Computed values

HfNiIrAl (No. 216); DFT (r2SCAN); first-neighbor distance r(Hf–Ir): 2.68 Å; first-neighbor distance r(Hf–Ni): 2.68 Å; first-neighbor distance r(Ni–Al): 2.68 Å
C5H6N2O3 (P21/c); r2SCAN+rVV10; first-neighbor distance r(H–O): 0.98 Å; first-neighbor distance r(H–N): 1.05 Å; first-neighbor distance r(C–H): 1.08 Å; first-neighbor distance r(C–O): 1.21 Å; first-neighbor distance r(C–N): 1.32 Å; N–N nearest-neighbor distance: 1.32 Å